{"formula": "Ag2Ga2Te3Se", "sg": "C2", "case": "Fe on Ga's site", "xc": "DD-RSH-CAM", "charge-state transition level (0/1−) referenced to the VBM [eV]": 0.18, "charge-state transition level (0/1−) under the CBM [eV]": 1.39}
{"formula": "tetragonal tetrapalladium sulfide", "sg": "P-42₁c", "xc": "DFT (r2SCAN)", "shear elastic modulus [GPa]": 39, "E-modulus [GPa]": 108}
{"formula": "(110)-oriented tetragonal Ru₄Pt₃ surface", "sg": "I4/mmm", "case": "3.8 Å thick", "xc": "hybrid DFT (HSE06)", "theoretical E_gap [eV]": 0.00}
{"formula": "monoclinic CsFeTi₂O₆", "sg": "C2/c", "xc": "hybrid DFT (HSE06)", "magnitude of the largest Fe magnetic moment within atomic spheres [Bohr magnetons]": 3.79, "magnitude of the largest O magnetic moment within atomic spheres [Bohr magnetons]": 0.13}
{"formula": "triclinic La₄Ru₂In", "sg": "P1", "xc": "DFT (r2SCAN)", "La 5d partial density of states at the Fermi level per eV per La atom": 0.70, "La 4f partial density of states at the Fermi level per eV per La atom": 0.067, "Ru 4d partial density of states at the Fermi level per eV per Ru atom": 0.32, "In 5s partial density of states at the Fermi level per eV per In atom": 0.028, "In 5p partial density of states at the Fermi level per eV per In atom": 0.48}
{"formula": "BaYAuTe2Se", "sg": "Cmcm", "case": "electrons", "xc": "r²SCAN + spin-orbit coupling", "remark": "The undoped crystal's own electrons and holes change the coefficient by 10 μV/K or more up to 10¹⁸ per cm³ at 900 K, and the second set's often at heavier doping and lower temperature too. Those values hang on the gap, and on giving electrons and holes the same relaxation time. r2SCAN usually makes a gap too narrow. HSE06 gives these bands a gap of 1.18 eV", "Seebeck coefficient at 600 K and a carrier concentration of 1e+18 cm⁻³ [uV/K]": -552, "Seebeck coefficient at 600 K and a carrier concentration of 1e+19 cm⁻³ [uV/K]": -356, "Seebeck coefficient at 600 K and a carrier concentration of 1e+20 cm⁻³ [uV/K]": -175, "Seebeck coefficient at 600 K and a carrier concentration of 1e+21 cm⁻³ [uV/K]": -59}
{"formula": "(110)-oriented orthorhombic La₅RuSn₂ surface", "sg": "Pbam", "case": "outermost layer a half layer of La, subsurface Sn", "xc": "DFT (r2SCAN)", "workfunction [eV]": 2.77}
{"formula": "monoclinic In₂GaAl₄P₇", "sg": "Cm", "case": "neutral vacancy on the indium sublattice (V_In) (site 1 of 2), 28 atoms/cell", "xc": "hybrid DFT (HSE06)", "remark": "doubtful: the moment doesn't fit the electron count, so bands are partly filled on this k-mesh", "theoretical largest energy gap near the Fermi level [eV]": 1.264, "theoretical ε(lowest unoccupied) − ε(highest occupied) [eV]": 0.000, "net spin magnetic moment per cell [Bohr magnetons]": 2, "largest local magnetic moment (spin contribution) [Bohr magnetons]": 0.433}
{"formula": "tetragonal PdInAgCu", "sg": "P4mm", "case": "in the PdAuAgCu lattice", "xc": "DFT (r2SCAN)", "⟨dNN⟩ [Å]": 2.645, "mean bond length between the In site and its 12 nearest neighbours [Å]": 2.847}
{"formula": "(110)-oriented tetragonal Cd₄Te₂SeS surface", "sg": "I-42m", "case": "outermost layer Cd₂SeS, subsurface Cd₂Te₂, from the bulk band edges", "xc": "r²SCAN+rVV10", "valence band maximum below the vacuum level [eV]": 5.59}
{"formula": "orthorhombic Cu₃VTe₂Se₂", "sg": "Cmm2", "xc": "DFT (r2SCAN)", "closest V–Se contact distance [Å]": 2.34, "closest Cu–Se contact distance [Å]": 2.40, "closest Cu–Te contact distance [Å]": 2.55}
{"formula": "CaZn(AsO4)(OH)", "sg": "P212121", "case": "holes", "xc": "HSE06 + spin-orbit coupling", "peak τ-scaled power factor σS²/τ at 300 K [×10¹⁰ W/(m K² s)]": 14, "peak τ-scaled power factor σS²/τ at 600 K [×10¹⁰ W/(m K² s)]": 20, "peak τ-scaled power factor σS²/τ at 900 K [×10¹⁰ W/(m K² s)]": 21}
{"formula": "orthorhombic LaPtRh₂O₆", "sg": "Cmmm", "xc": "DFT (r2SCAN)", "remark": "the magnetic order is undecided", "largest atom-resolved magnetic moment [Bohr magnetons]": 0.10, "magnetisation μ0M [T]": 0.05, "magnitude of the spin polarisation P at the Fermi energy [%]": 40, "ferromagnetic stabilization energy relative to the lowest competing magnetic order [meV per magnetic atom]": 2.3}
{"formula": "monoclinic Mg₄AgSn", "sg": "C2/c", "xc": "DFT (r2SCAN)", "theoretical band gap including spin-orbit coupling [eV]": 0.00}
{"formula": "melt-quenched amorphous Hf₀.₉₅Al₀.₀₅O₁.₅₈₇N₀.₂₅₈", "xc": "r²SCAN+rVV10", "remark": "a learned potential made the glass; this method failed its lab check; its conductivities tend to be low", "thermal conductivity at 600 K from Allen-Feldman theory [W m⁻¹ K⁻¹]": 1.02}
{"formula": "monoclinic Ta₂Ga₃Al₄", "sg": "C2/m", "xc": "DFT (r2SCAN)", "number of 5d electrons per tantalum atom in filled states": 4.4, "centre of gravity of the occupied Ta 5d states with respect to the Fermi energy [eV]": -2.36, "number of 4s electrons per gallium atom in filled states": 1.0, "centre of gravity of the occupied Ga 4s states with respect to the Fermi energy [eV]": -6.77, "number of 4p electrons per gallium atom in filled states": 2.1, "centre of gravity of the occupied Ga 4p states with respect to the Fermi energy [eV]": -4.24}